DFT results

ZnRu2O6 (space group P321, no. 150) (calculated at 600 K) was studied in r2SCAN, where its phonon frequency below which 50% of the heat is carried equals 66 cm⁻¹ and its phonon frequency below which 90% of the heat is carried equals 197 cm⁻¹.
chalcopyrite In0.5Ga0.5P (space group I-42d, no. 122) was studied in r2SCAN (remark: signs depend on the cell's orientation), where its linear EO (Pockels) coefficient r63 equals -2.02 pm/V and its linear EO (Pockels) coefficient r41 equals -1.97 pm/V.
Within PBEsol, SrIr4Al2Si2 (space group P4/mmm, no. 123) is found to have a bulk modulus K of 174 GPa.
ThReB4 (space group Cmmm, no. 65) was studied in r2SCAN, where its g(E_F) equals 0.21 per eV per atom.
Within BLYP+D3, InAl4N5 (space group Imm2) (remark: doubtful: it includes the strain energy of another functional's geometry) is found to have a heat of formation of -1.51 eV per atom.
Within HSE06 + SOC, holes in Bi4As2S3 (space group P-3m1, no. 164) is found to have a Seebeck coefficient (1e+18 cm⁻³ doping, 300 K) of 160 μV/K, a Seebeck coefficient (1e+19 cm⁻³ doping, 300 K) of 288 μV/K and a Seebeck coefficient (1e+20 cm⁻³ doping, 300 K) of 116 μV/K.
MnScIrO6 (space group P-31c, no. 163) was studied in r2SCAN+U, where its root mean square atomic displacement (O, ∥ c, 298 K) equals 0.076 angstrom and its rms displacement of O perpendicular to c at 298 K equals 0.073 angstrom.
Within GW (G0W0 from r2SCAN), MgIn2Te2Se2 (space group C2, no. 5) is found to have a calculated band gap E_g of 2.31 eV.
Within r2SCAN, Zr3NiPt2Ga2Al (space group Amm2, no. 38) is found to have an absolute value of eQV_zz/h at the gallium nucleus of 10.3 MHz, a highest Ga NQR frequency of 5.15 MHz, an electric field gradient V_zz at Al of -0.78 ×10²¹ V/m², an electric field gradient asymmetry η at the aluminum nucleus of 0.15, an absolute value of eQV_zz/h at the aluminum nucleus of 2.77 MHz and a highest Al NQR frequency of 0.827 MHz.
Ag3Fe(AsO4)2 (space group C2/m, no. 12) was studied in HSE06, where its size of the largest magnetic moment inside any iron atomic sphere equals 4.10 μB.
Within r2SCAN, Fe8Ni2Ge (space group C2/m, no. 12) is found to have an average volume per atom of 11.8 Å³/atom.
Within r2SCAN, LaZn3As3 (space group Pnma, no. 62) (calculated at 300 K) is found to have a median heat-carrier speed in the least thermally conductive direction of 1.7 km/s and a median relaxation time of heat-carrying phonons along the lowest-κ direction of 10 ps.
Within GW (G0W0 from r2SCAN), AcS2 (space group P21/c) is found to have a calculated band gap E_g of 2.06 eV.
CuAuAl2S4 (space group I-42m, no. 121) was studied in r2SCAN, where its highest phonon frequency ω_max equals 489 cm⁻¹, its frequency of the highest longitudinal optical (LO) mode at the Γ point equals 486 cm⁻¹, its mean phonon frequency equals 233 cm⁻¹, its first-moment Debye temperature equals 448 K, its maximum phonon gap equals 43 cm⁻¹ and its zero-point vibrational energy (ZPVE) equals 43.4 meV atom⁻¹.
Within r2SCAN, kesterite-type Cu2ZnGeSe4 is found to have a vibrational contribution to the free energy at 50 K of 27 meV atom⁻¹, a vibrational contribution to the free energy at 100 K of 23 meV atom⁻¹, a vibrational contribution to the free energy at 200 K of 1 meV atom⁻¹, a vibrational contribution to the free energy at 298 K of -32 meV atom⁻¹, a vibrational contribution to the free energy at 600 K of -176 meV atom⁻¹ and a vibrational contribution to the free energy at 1000 K of -426 meV atom⁻¹.
ordered Ba0.5Sr1.5Ir (space group C2/m, no. 12) was studied in r2SCAN+rVV10, where its volume scaling exponent of the magnetic moment equals -0.88 and its bulk modulus equals 21.1 GPa.
The 189Os Mössbauer spectrum of OsO2 (space group P42/mnm) was studied in r2SCAN, where its Os isomer shift relative to a ¹⁸⁹Ir source equals 0.84 mm/s.
A neutral indium-on-phosphorus antisite (site 2 of 3) in ordered InP0.5Sb0.5 (space group P3m1, no. 156) (36-atom supercell, elemental reference states) was studied in r2SCAN, where its defect formation enthalpy ΔH_f equals 1.87 eV.
the (11-20) Co2Pt2Ni3 surface (space group R3m, no. 160) (6.5 Å slab) was studied in r2SCAN, where its magnetization M equals 1.03 μB per atom.
Within HSE06, NiAs-type BaO ((10-10) biaxial strain, ε = +1%) is found to have a calculated band gap E_g of 3.77 eV. In the lab, unstrained BaO (Fm-3m) shows a band gap of 3.8 eV.
YAuZn4 (space group P-6m2, no. 187) was studied in r2SCAN, where its unscreened free-carrier plasma energy ħω_p equals 5.03 eV, its lowest principal unscreened plasma frequency equals 4.64 eV, its lowest-energy plasmon equals 11.46 eV, its −ε_1/ε_2 at 633 nm equals 0.18, its solar absorptance of an opaque sample equals 38 % and its visible transmittance T_vis at a film thickness of 10 nm equals 28 %.
Within r2SCAN, Mg2Ni3Ge2 (space group R3m, no. 160) is found to have a 3d-projected electron count per Ni site in the occupied bands of 9.0, a mean energy of the filled nickel 3d states measured from the Fermi level of -2.15 eV, a 4s-projected electron count per Ge site in the occupied bands of 1.6, a mean energy of the filled germanium 4s states measured from the Fermi level of -9.43 eV, a 4p-projected electron count per Ge site in the occupied bands of 3.6 and a mean energy of the filled germanium 4p states measured from the Fermi level of -3.86 eV.
Within r2SCAN, CrB2O6 (space group Ibam, no. 72) is found to have a formation energy relative to the convex hull of 86 meV atom⁻¹, a cohesive energy of 5.73 eV per atom and a mass per unit volume of 2.95 g/cm³.
Within r2SCAN, Sc5TaRu6 (space group Cmmm, no. 65) is found to have a L* of 74, a CIELAB a* of -3, a color parameter b* of 1 and a chroma in the CIE L*a*b* colour space of 3.